CaSiN2 (#61) / RPBE / calculated band gap: 3.45 eV [observed: optical gap 4.16 eV (orthorhombic, approximate value, diffuse reflection spectrum)]
C26H24CoF2N8O10 (P-1) / r2SCAN+rVV10 / nearest neighbours (O–H): 0.97 Å / nearest neighbours (N–H): 1.02 Å / nearest neighbours (C–H): 1.08 Å / nearest neighbours (C–O): 1.22 Å / nearest neighbours (C–N): 1.32 Å / nearest neighbours (C–F): 1.35 Å
La8Si5Bi (#82) / DFT (r2SCAN) / electrons per atom (filled shells, La 5d): 2.0 / band centre from the Fermi level (filled shells, La 5d): -2.02 eV / electrons per atom (filled shells, La 4f): 0.1 / band centre from the Fermi level (filled shells, La 4f): -1.35 eV / electrons per atom (filled shells, Si 3p): 3.0 / band centre from the Fermi level (filled shells, Si 3p): -1.55 eV
AuNpCl6 (#2) / r2SCAN+rVV10 / energy above hull: 77 meV/atom / cohesive energy: 3.52 eV/atom / density: 4.90 g/cm³ / formation energy with spin-orbit coupling: -1.450 eV/atom
Pm-3m ThTe(111) on R-3m NiCl2(0001) / r2SCAN+rVV10 (remark: this method failed a lab check: work of separation) / work of separation: 1.59 J/m²
LiAgNp2O2Te2 (P-4m2) / DFT (r2SCAN) / volume: 21.0 Å³ per atom
Co5RhGa6 (Cmmm) / r2SCAN + SOC / orbital moments (spins along a, Rh): 0.001 μB / orbital moments (spins along b, Rh): 0.002 μB
4H-SiC (#186), complex of substitutional scandium on the silicon site and substitutional vanadium on the silicon site / DFT (r2SCAN) / binding energy (positive if they attract) (Sc_Si(0) + V_Si(+1) → Sc_Si–V_Si(+1)): 0.39 eV / binding energy (positive if they attract) (Sc_Si(-1) + V_Si(+1) → Sc_Si–V_Si(0)): 0.80 eV / binding energy (positive if they attract) (Sc_Si(-1) + V_Si(0) → Sc_Si–V_Si(-1)): 0.29 eV / binding energy (positive if they attract) (Sc_Si(-1) + V_Si(-1) → Sc_Si–V_Si(-2)): -0.42 eV